Simulation summary

Formula	Symmetry	Method	Result
PbCuAgY	No. 216	DFT-r2SCAN	cell volume 332.0 Å³; number of formula units Z 4
SrMg5Zn2	Immm	DFT-r2SCAN	cell volume 380.6 Å³; number of formula units Z 2; volume per atom 23.79 Å³
Au3TeI	No. 11	r2SCAN+rVV10	cell volume 301.9 Å³; number of formula units Z 2
Sn5BaRb12I12	No. 156	DFT-r2SCAN	cell volume (60 atoms) 2826 Å³
AgHg2GaTe4	I-42m	DFT-HSE06	cell volume 529.0 Å³; number of atoms in the cell 16
Ba2CdS3	Pnma	DFT-HSE06	cell volume (Z = 4) 684.7 Å³
α-gallium sesquioxide	No. 167	SevenNet-l3i5 (machine-learned potential)	cell volume (hexagonal axes, Z = 6) 302.0 Å³; volume per atom 10.07 Å³
MnIn3Ca2S8	No. 166	DFT-r2SCAN	cell volume (hexagonal axes, 42 atoms) 1010 Å³; volume per atom 24.05 Å³
manganese hexafluorozirconate (MnZrF6)	No. 194	DFT-r2SCAN	cell volume (Z = 2) 278.9 Å³
RbCrSe2	R-3m	r2SCAN+rVV10	cell volume (hexagonal axes, Z = 3) 292.7 Å³
Tl8K2Se5	No. 5	r2SCAN+rVV10	cell volume (30 atoms) 933.3 Å³
ScGaCs2O4	No. 10	DFT-r2SCAN	cell volume 123.6 Å³; number of formula units Z 1; volume per atom 15.45 Å³
silicon(IV) oxide (SiO2)	No. 182	non-SCC DFTB (tight binding)	cell volume (Z = 4) 176.8 Å³
Os3Y5	No. 130	DFT-r2SCAN	cell volume 747.2 Å³; number of atoms in the cell 32
AlNi2NaO4	No. 65	r2SCAN+U	cell volume (Z = 2) 146.9 Å³
C54 TiSi2	Fddd	DFT-HSE06	cell volume (Z = 8) 332.9 Å³